DFT results

Rh₆Sn₄B (P6₃/mmc), (10-11) slab, top layer Rh₂Sn, then B / r²SCAN / work function Φ 4.72 eV
FeCrTeO₆ (P-42₁m) / r²SCAN / modulus of elasticity in shear 106 GPa / E-modulus 272 GPa
Sr₂GdRuO₆ (C2/m) / r²SCAN / energy above the convex hull 6 meV atom⁻¹ / atomization energy per atom 5.77 eV atom⁻¹ / ρ 6.30 g/cm^3
aluminum nitride / r2SCAN, Reuss's bound at 300 K / bulk modulus B 204 GPa [observed: bulk modulus = 207.9 GPa (hexagonal)]
jalpaite Ag₃CuS₂ / PBE0 / calculated energy band gap 1.69 eV [observed: band gap = 1.05 eV (tetragonal, 298 K, direct, approximate value)]
Tl₃Ge₂Br₂Cl₅ (I4/mmm) / r2SCAN+rVV10 shifted to the HSE06 gap / n_∞ 2.43 / high-frequency dielectric constant ε_∞ 5.89 / optical constant n at 589 nm 2.65 / double refraction at long wavelengths 0.025 / birefringence at 589 nm 0.053 / energy at which direct absorption first reaches 1 per micrometre 1.73 eV
Sc₃Ni₂Si₃ (Cmcm) / GGA-PBE / formation energy -0.88 eV atom⁻¹
VRu₂Zn (P4/mmm), 16 GPa / PBEsol+SOC / electronic density of states near the Fermi level (within about 0.2 eV) 0.640 states/eV per atom / ⟨v_F⟩ 3.561 10⁵ m/s